Computed values

- Mg<sub>2</sub>Ga<sub>2</sub>Sn [P4/mbm]: r²SCAN wavelength of the reflectance dip 390 nm, reflectance at the local minimum of the reflection spectrum 68 %
- Tl3Ca2CeSe6 [C2/m, no. 12]: r2SCAN+rVV10 wavelength of the reflectance dip 480 nm, reflectance at the local minimum of the reflection spectrum 19 %
- TiMo<sub>7</sub> [P4/mmm]: r²SCAN wavelength of the reflectance dip 400 nm, reflectance at the local minimum of the reflection spectrum 55 %
- BaPdPtBi2 [P21/m]: r2SCAN+rVV10 wavelength of the reflectance dip 510 nm, reflectance at the local minimum of the reflection spectrum 32 %
- Ca4Ga2Si5 [P2/m]: r²SCAN wavelength of the reflectance dip 740 nm, reflectance at the local minimum of the reflection spectrum 41 %
- HfZrCSb [P-3m1]: r²SCAN wavelength of the reflectance dip 480 nm, reflectance at the local minimum of the reflection spectrum 43 %
- Heusler Ni<sub>2</sub>ZnGe: r²SCAN wavelength of the reflectance dip 630 nm, reflectance at the local minimum of the reflection spectrum 36 %
- LaAg<sub>2</sub>In<sub>2</sub> [I4/mmm]: r²SCAN wavelength of the reflectance dip 480 nm, reflectance at the local minimum of the reflection spectrum 36 %
- HfRhZn11 [C2/m]: r²SCAN wavelength of the reflectance dip 490 nm, reflectance at the local minimum of the reflection spectrum 51 %
- ScTiRuRh [P4mm]: r²SCAN wavelength of the reflectance dip 420 nm, reflectance at the local minimum of the reflection spectrum 48 %
- Ca<sub>2</sub>Ru<sub>2</sub>As<sub>2</sub>N [C2/m]: r²SCAN wavelength of the reflectance dip 450 nm, reflectance at the local minimum of the reflection spectrum 40 %
- ZrTi2Ru [Immm]: r²SCAN wavelength of the reflectance dip 400 nm, reflectance at the local minimum of the reflection spectrum 49 %
- ScIr3B [Pm-3m]: r²SCAN wavelength of the reflectance dip 660 nm, reflectance at the local minimum of the reflection spectrum 40 %
- Ca2LaAu3 [P4/mmm]: r²SCAN wavelength of the reflectance dip 450 nm, reflectance at the local minimum of the reflection spectrum 27 %
- Sc<sub>2</sub>HfRh<sub>3</sub> [Cmmm]: r²SCAN wavelength of the reflectance dip 420 nm, reflectance at the local minimum of the reflection spectrum 30 %
- BiIn<sub>3</sub>Te<sub>4</sub> [Immm]: r2SCAN+rVV10 wavelength of the reflectance dip 740 nm, reflectance at the local minimum of the reflection spectrum 48 %